DFT results

AlGe (P-1) by r2SCAN => unit cell volume 84.68 Å³, number of formula units Z 2, volume per atom 21.17 Å³
monoclinic Ni5Co2Fe5 (No. 12) by PET-OMat-S (machine-learned potential) => unit cell volume 268.3 Å³, number of formula units Z 2
orthorhombic SnCa2Se2S (No. 44) by r2SCAN => unit cell volume 309.6 Å³, number of formula units Z 2
Ag (R-3m) by PBE => unit cell volume (hexagonal axes) 160.5 Å³, number of atoms in the cell 9
orthorhombic AuPdCa2 (No. 71) by r²SCAN+D3(BJ) => unit cell volume 175.6 Å³, number of atoms in the cell 8
rhombohedral SbAsI3Br3 (No. 146) by r²SCAN+rVV10 => unit cell volume (hexagonal axes, Z = 3) 895.4 Å³
LiS2 (Pa-3) by r2SCAN => unit cell volume 221.6 Å³, number of formula units Z 4
TiS2Br2 (C2/m) by HSE06+D3 => unit cell volume (Z = 4) 491.2 Å³
Ga3PAsSb (C2221) by HSE06 => unit cell volume 571.8 Å³, number of formula units Z 4, volume per atom 23.82 Å³
orthorhombic SnCa (No. 63) by PBE => unit cell volume 245.5 Å³, number of atoms in the cell 8
hexagonal Sn3Y10Te3 (No. 189) by r2SCAN => unit cell volume 446.9 Å³, number of atoms in the cell 16
cubic In2Sc6N (No. 225) by r²SCAN-L => unit cell volume 726.5 Å³, number of atoms in the cell 36
V6RhGa (Pm-3) by r2SCAN => unit cell volume (8 atoms) 106.9 Å³
tetragonal BiCdBaH (No. 129) by SevenNet-l3i5 (machine-learned potential) => unit cell volume (8 atoms) 212.6 Å³, volume per atom 26.58 Å³
InO(OH) (Pmn21) by r2SCAN => unit cell volume 80.32 Å³, number of atoms in the cell 8
tetragonal Fe4Ti3Ge (No. 123) by r2SCAN => unit cell volume (Z = 1) 98.16 Å³, volume per atom 12.27 Å³
rhombohedral Sc2ZnO (No. 166) by PBEsol => unit cell volume (hexagonal axes) 178.7 Å³, number of atoms in the cell 12
tetragonal Ni4Hf3 (No. 139) by HSE06 => unit cell volume 215.1 Å³, number of atoms in the cell 14
monoclinic WTaSi2C4 (No. 8) by PET-MAD-S 1.6 (machine-learned potential) => unit cell volume (Z = 2) 189.4 Å³
NaMnH3 (C2/m) by r2SCAN => unit cell volume (40 atoms) 418.0 Å³
tetragonal Ni2Fe (No. 139) by PBEsol => unit cell volume (6 atoms) 63.78 Å³
cubic K2CsAs (No. 225) by LDA => unit cell volume 511.3 Å³, number of formula units Z 4
cubic WBaF6 (No. 225) by SCAN => unit cell volume (Z = 4) 747.3 Å³
monoclinic sulfur tetrachloride (No. 13) by r²SCAN+D4 => unit cell volume (10 atoms) 274.2 Å³, volume per atom 27.42 Å³